Simulation summary

[DFT (r2SCAN)] tetragonal AgCuHgGaS₄ (I4̄), wavelength: 1064, thickness: 10: lowest of the three principal plasma energies = 2.42 eV, ωp,mid/ωp,max (principal values) = 1, spectral width of the transparent region above the lowest plasmon frequency = 0.00 eV, reflectivity at 1064 nm = 53 %, localized surface plasmon resonance quality factor −ε1/ε2 at 1064 nm = 1.07, lightness L* = 49
[DFT (r2SCAN)] monoclinic Zr₅N₆ (C2/m): lowest of the three principal plasma energies = 4.11 eV, ωp,mid/ωp,max (principal values) = 0.89, solar absorptivity of a planar surface = 54 %, light transmittance τv of a layer of thickness 10 nm under daylight illumination = 79 %, localized surface plasmon resonance quality factor −ε1/ε2 at 633 nm = 0.00, reflectivity at 633 nm = 14 %
[DFT (r2SCAN)] rhombohedral Y₂AsO (R3̄m): lowest of the three principal plasma energies = 3.73 eV, ωp,mid/ωp,max (principal values) = 0.75, solar absorptivity of a planar surface = 57 %, light transmittance τv of a layer of thickness 200 nm under daylight illumination = 0.00 %, localized surface plasmon resonance quality factor −ε1/ε2 at 555 nm = 0.00, reflectivity at 555 nm = 29 %